{"formula": "Nb2WCo4Ag", "sg": "Pmmm", "case": "on the lattice of Nb2WCo4Ni", "xc": "r2SCAN", "near-Fermi-level density of states (DOS, window half-width ≈ 0.2 eV) [states/eV per atom]": 0.795}
{"formula": "Rh4Co4W", "sg": "Cm, No. 8", "case": "+2% equibiaxial strain in (100)", "xc": "PBEsol", "near-Fermi-level density of states (DOS, window half-width ≈ 0.2 eV) [states/eV per atom]": 1.334, "spin polarization near the Fermi level [%]": -34.54, "largest local spin magnetic moment μ_spin [Bohr magnetons]": 1.471, "half-trace of the in-plane stress tensor (compression negative) [GPa]": 9.339}
{"formula": "ScY2AgC", "sg": "P4/mmm, No. 123", "case": "same cell size and shape as MgY2ScC", "xc": "OFR2", "near-Fermi-level density of states (DOS, window half-width ≈ 0.2 eV) [states/eV per atom]": 1.142}
{"formula": "ZnAu2Ti", "sg": "Fm-3m, No. 225", "xc": "PBEsol", "near-Fermi-level density of states (DOS, window half-width ≈ 0.2 eV) [states/eV per atom]": 0.536, "average band velocity magnitude at E_F [10⁵ m/s]": 4.841, "Drude plasma energy ħω_p averaged over directions [eV]": 4.800, "bulk resistivity × MFP, directional mean [10⁻¹⁶ Ω m²]": 11.60}
{"formula": "Bi2Ru2ZrHf", "sg": "P-4m2, No. 115", "xc": "WC", "near-Fermi-level density of states (DOS, window half-width ≈ 0.2 eV) [states/eV per atom]": 1.301}
{"formula": "ordered PtGe0.5Si0.5", "sg": "P4/nmm, No. 129", "case": "same cell size and shape as Ni2GeSi", "xc": "LDA", "near-Fermi-level density of states (DOS, window half-width ≈ 0.2 eV) [states/eV per atom]": 0.101}
{"formula": "AuTa5", "sg": "C2/m, No. 12", "xc": "HSE06", "near-Fermi-level density of states (DOS, window half-width ≈ 0.2 eV) [states/eV per atom]": 0.585}
{"formula": "Pd3Mo", "sg": "I4/mmm, No. 139", "xc": "PBEsol+SOC", "near-Fermi-level density of states (DOS, window half-width ≈ 0.2 eV) [states/eV per atom]": 0.761}
{"formula": "CeAg3Bi2", "sg": "P-3m1", "xc": "PBEsol", "remark": "doubtful", "near-Fermi-level density of states (DOS, window half-width ≈ 0.2 eV) [states/eV per atom]": 1.728}
{"formula": "Sc3Sb2Se", "sg": "P-3m1", "xc": "HSE12s+SOC", "remark": "doubtful: the k-mesh, or the interpolation on it, may be too coarse", "near-Fermi-level density of states (DOS, window half-width ≈ 0.2 eV) [states/eV per atom]": 0.295}
{"formula": "CdCu3", "sg": "Pm-3m, No. 221", "case": "same cell size and shape as Au3Cd", "xc": "optB88-vdW", "near-Fermi-level density of states (DOS, window half-width ≈ 0.2 eV) [states/eV per atom]": 0.366}
{"formula": "Sn2Ru3Si", "sg": "Cmmm, No. 65", "xc": "r2SCAN+rVV10", "near-Fermi-level density of states (DOS, window half-width ≈ 0.2 eV) [states/eV per atom]": 0.296}
{"formula": "Pt2TiSe6", "sg": "P-3m1, No. 164", "case": "under 8 GPa pressure", "xc": "HISS", "near-Fermi-level density of states (DOS, window half-width ≈ 0.2 eV) [states/eV per atom]": 0.129}
{"formula": "InPtAu2", "sg": "I4/mmm, No. 139", "xc": "HISS+SOC", "near-Fermi-level density of states (DOS, window half-width ≈ 0.2 eV) [states/eV per atom]": 0.303, "average band velocity magnitude at E_F [10⁵ m/s]": 11.59}
{"formula": "GaTaP", "sg": "P4/nmm, No. 129", "xc": "WC", "near-Fermi-level density of states (DOS, window half-width ≈ 0.2 eV) [states/eV per atom]": 0.374}
{"formula": "D022-Ni3Ti", "xc": "r2SCAN", "near-Fermi-level density of states (DOS, window half-width ≈ 0.2 eV) [states/eV per atom]": 0.716, "average band velocity magnitude at E_F [10⁵ m/s]": 2.397}